DFT-PBEsol run on Ga3AlN4 (P3m1), -1.6% uniaxial strain along [0001] finished: average electron effective mass = 0.21 m_e
SCAN run on BaLi2Nb2O7 (I4/mmm) finished: average electron effective mass = 0.44 m_e
DFT-PBEsol run on N2O6Zn (Pa-3), -2.4% uniaxial strain along [110], other dimensions held (remark: doubtful) finished: average electron effective mass = 7.27 m_e
optB88-vdW run on BiSbTe2I2 (Pm) finished: average electron effective mass = 0.38 m_e